DFT results

| Formula | Space group | Method | Remark | Result |
|---|---|---|---|---|
| amorphous Ta73Bi27 oxide | - | r2SCAN with HSE06's shift | a learned potential made the glass | calculated E_Tauc 4.23 eV; index of refraction at 633 nm 2.235 |
| TiSiO4 | F-43m | r2SCAN+rVV10 | - | formation energy from the elements -3.08 eV per atom |